Calculated properties

formula; space group; theory; result
LaNiPoO6; C2; r²SCAN+U; "quadrupole coupling size (Ni) 21.7 MHz; highest NQR line (Ni) 10.8 MHz; field gradient Vzz (Po) 12.4 ×10²¹ V/m²; field gradient's asymmetry (Po) 0.30"
LaMg8Sb6; R-3, #148; r²SCAN+rVV10; "quadrupole coupling size (Sb) 103 MHz; highest NQR line (Sb) 30.7 MHz"
Ga2PdPt2ZnZr3; Amm2, #38; r2SCAN; "quadrupole coupling size (Zn) 5.89 MHz; highest NQR line (Zn) 1.58 MHz; field gradient Vzz (Ga) 3.17 ×10²¹ V/m²; field gradient's asymmetry (Ga) 0.71; quadrupole coupling size (Ga) 13.1 MHz; highest NQR line (Ga) 7.07 MHz"
CdLaRbTe3; Cmcm, #63; r²SCAN+rVV10; "quadrupole coupling size (La) 24.9 MHz; highest NQR line (La) 5.32 MHz; field gradient Vzz (Cd) -5.68 ×10²¹ V/m²; field gradient's asymmetry (Cd) 0.29"
ZrVRh6; P4/mmm; r2SCAN; "quadrupole coupling size (V) 0.393 MHz; highest NQR line (V) 0.084 MHz"
MnO6WZn; P4_2nm, #102; r²SCAN+U; "quadrupole coupling size (Mn) 3.67 MHz; highest NQR line (Mn) 1.08 MHz; field gradient Vzz (W) 3.77 ×10²¹ V/m²; field gradient's asymmetry (W) 0.05"
ScTaFe2; P4/mmm; r2SCAN; "quadrupole coupling size (Ta) 638 MHz; highest NQR line (Ta) 136 MHz; field gradient Vzz (Fe) -0.33 ×10²¹ V/m²; field gradient's asymmetry (Fe) 0.48"
KAg2CuTe2; C2/m; r²SCAN+rVV10; "quadrupole coupling size (Cu) 15.3 MHz; highest NQR line (Cu) 8.31 MHz"